Calculated properties

HSE06 with spin–orbit coupling predicts that the junction between InSb0.3125As0.6875 and In0.5Ga0.5As0.75Sb0.25 (substrate: GaSb(001)) has a calculated energy gap of In0.5Ga0.5As0.75Sb0.25 of 0.165 eV.